First-principles data

compound	functional	remark	result
junction between In0.25Ga0.75As0.0625Sb0.9375 and In0.375Ga0.625Sb grown on GaSb(001)	HSE06 + spin-orbit coupling	-	conduction band lineup (In0.375Ga0.625Sb measured from In0.25Ga0.75As0.0625Sb0.9375) 0.0570 eV; valence band lineup (In0.25Ga0.75As0.0625Sb0.9375 measured from In0.375Ga0.625Sb) -0.0734 eV; calculated bandgap of In0.25Ga0.75As0.0625Sb0.9375 0.345 eV; calculated bandgap of In0.375Ga0.625Sb 0.329 eV
junction between BaHf0.25Ge0.75O3 and SrZr0.25Ge0.75O3 grown on BaHf0.25Ge0.75O3(001)	a dielectric-dependent hybrid + spin-orbit coupling	this method failed a lab check: barrier for electrons	conduction band lineup (SrZr0.25Ge0.75O3 measured from BaHf0.25Ge0.75O3) 0.821 eV
junction between Si0.25Ge0.75 and Si0.375Ge0.625 grown on Ge(001)	HSE06 + spin-orbit coupling	-	conduction band lineup (Si0.375Ge0.625 measured from Si0.25Ge0.75) -0.137 eV; valence band lineup (Si0.25Ge0.75 measured from Si0.375Ge0.625) 0.069 eV; calculated bandgap of Si0.25Ge0.75 0.788 eV; calculated bandgap of Si0.375Ge0.625 0.719 eV
Zn0.25Mg0.75Se0.875Te0.125/InP on InP(110)	HSE06 + spin-orbit coupling	this method failed a lab check: barrier for electrons	conduction band lineup (InP measured from Zn0.25Mg0.75Se0.875Te0.125) -0.619 eV
Ge/Al0.375Ga0.625P0.9375Sb0.0625 on ZnS0.375Se0.625(110)	HSE06 + spin-orbit coupling	this method failed a lab check: barrier for electrons	conduction band lineup (Al0.375Ga0.625P0.9375Sb0.0625 measured from Ge) 0.192 eV
junction between In0.25Ga0.75As and GaAs0.75Sb0.25 grown on GaAs(001)	HSE06 + spin-orbit coupling	-	conduction band lineup (GaAs0.75Sb0.25 measured from In0.25Ga0.75As) 0.262 eV; valence band lineup (In0.25Ga0.75As measured from GaAs0.75Sb0.25) -0.271 eV; calculated bandgap of In0.25Ga0.75As 0.950 eV; calculated bandgap of GaAs0.75Sb0.25 0.941 eV
junction between Al0.3125Ga0.6875As and Al0.75Ga0.25As0.8125P0.1875 grown on GaAs(001)	HSE06 + spin-orbit coupling	-	conduction band lineup (Al0.75Ga0.25As0.8125P0.1875 measured from Al0.3125Ga0.6875As) -0.104 eV; valence band lineup (Al0.3125Ga0.6875As measured from Al0.75Ga0.25As0.8125P0.1875) 0.327 eV; calculated bandgap of Al0.3125Ga0.6875As 1.72 eV; calculated bandgap of Al0.75Ga0.25As0.8125P0.1875 1.94 eV
junction between In0.875Ga0.125As and GaAs0.125Sb0.875 grown on InAs(001)	HSE06 + spin-orbit coupling	-	conduction band lineup (GaAs0.125Sb0.875 measured from In0.875Ga0.125As) 0.732 eV; valence band lineup (In0.875Ga0.125As measured from GaAs0.125Sb0.875) -0.502 eV; calculated bandgap of In0.875Ga0.125As 0.256 eV; calculated bandgap of GaAs0.125Sb0.875 0.487 eV
junction between Al0.8125Ga0.1875As0.75Sb0.25 and Al0.6875Ga0.3125As0.625Sb0.375 grown on InP(001)	HSE06 + spin-orbit coupling	-	conduction band lineup (Al0.6875Ga0.3125As0.625Sb0.375 measured from Al0.8125Ga0.1875As0.75Sb0.25) 0.169 eV; valence band lineup (Al0.8125Ga0.1875As0.75Sb0.25 measured from Al0.6875Ga0.3125As0.625Sb0.375) -0.136 eV; calculated bandgap of Al0.8125Ga0.1875As0.75Sb0.25 1.489 eV; calculated bandgap of Al0.6875Ga0.3125As0.625Sb0.375 1.522 eV
junction between SrSn0.25Ti0.75O3 and CaHfO3 grown on SrTiO3(001)	a dielectric-dependent hybrid + spin-orbit coupling	this method failed a lab check: barrier for electrons	conduction band lineup (CaHfO3 measured from SrSn0.25Ti0.75O3) 2.54 eV
junction between β-Al1.5In0.5O3 and β-Ga2O3 grown on β-Ga2O3(−201)	a dielectric-dependent hybrid + spin-orbit coupling	-	conduction band lineup (β-Ga2O3 measured from β-Al1.5In0.5O3) -1.009 eV; calculated bandgap of β-Al1.5In0.5O3 6.107 eV; calculated bandgap of β-Ga2O3 5.050 eV
junction between InAs0.875Sb0.125 and GaSb grown on GaSb(110)	HSE06 + spin-orbit coupling	-	conduction band lineup (GaSb measured from InAs0.875Sb0.125) 0.885 eV; valence band lineup (InAs0.875Sb0.125 measured from GaSb) -0.438 eV; calculated bandgap of InAs0.875Sb0.125 0.147 eV; calculated bandgap of GaSb 0.593 eV
junction between Si0.71875Ge0.28125 and Ge grown on Si0.5Ge0.5(001)	HSE06 + spin-orbit coupling	-	conduction band lineup (Ge measured from Si0.71875Ge0.28125) 0.450 eV; valence band lineup (Si0.71875Ge0.28125 measured from Ge) -0.652 eV; calculated bandgap of Si0.71875Ge0.28125 0.883 eV; calculated bandgap of Ge 0.681 eV
junction between PbZr0.75Sn0.25O3 and Ba0.5Sr0.5HfO3 grown on SrHf0.75Ti0.25O3(001)	a dielectric-dependent hybrid + spin-orbit coupling	this method failed a lab check: barrier for electrons	conduction band lineup (Ba0.5Sr0.5HfO3 measured from PbZr0.75Sn0.25O3) 1.81 eV
In0.375Al0.625Sb/In0.4375Ga0.5625Sb on In0.4375Ga0.5625Sb(001)	HSE06 + spin-orbit coupling	-	conduction band lineup (In0.4375Ga0.5625Sb measured from In0.375Al0.625Sb) -0.717 eV; valence band lineup (In0.375Al0.625Sb measured from In0.4375Ga0.5625Sb) -0.276 eV; calculated bandgap of In0.375Al0.625Sb 1.229 eV; calculated bandgap of In0.4375Ga0.5625Sb 0.236 eV
junction between Ge and Si0.34375Ge0.59375Sn0.0625 grown on Ge(110)	HSE06 + spin-orbit coupling	-	conduction band lineup (Si0.34375Ge0.59375Sn0.0625 measured from Ge) -0.00798 eV; valence band lineup (Ge measured from Si0.34375Ge0.59375Sn0.0625) 0.178 eV; calculated bandgap of Ge 0.716 eV; calculated bandgap of Si0.34375Ge0.59375Sn0.0625 0.886 eV